{"formula": "Al2PdZr", "sg": "Cmcm, No. 63", "xc": "r²SCAN", "mean atoms-in-molecules (AIM) charge on Zr [e]": 1.42, "mean atoms-in-molecules (AIM) charge on Pd [e]": -3.09, "mean atoms-in-molecules (AIM) charge on Al [e]": 0.83}
{"formula": "RbKHgCl4", "sg": "P21/m", "xc": "r²SCAN+rVV10", "mean atoms-in-molecules (AIM) charge on Rb [e]": 0.88, "mean atoms-in-molecules (AIM) charge on K [e]": 0.87, "mean atoms-in-molecules (AIM) charge on Hg [e]": 0.83, "mean atoms-in-molecules (AIM) charge on Cl [e]": -0.64}
{"formula": "Nb6CrRu", "sg": "I4/mmm", "xc": "r²SCAN", "mean atoms-in-molecules (AIM) charge on Nb [e]": 0.28, "mean atoms-in-molecules (AIM) charge on Cr [e]": -0.18, "mean atoms-in-molecules (AIM) charge on Ru [e]": -1.48}
{"formula": "InSbO3", "sg": "R-3", "xc": "r²SCAN+rVV10", "mean atoms-in-molecules (AIM) charge on In [e]": 1.99, "mean atoms-in-molecules (AIM) charge on Sb [e]": 1.90, "mean atoms-in-molecules (AIM) charge on O [e]": -1.30}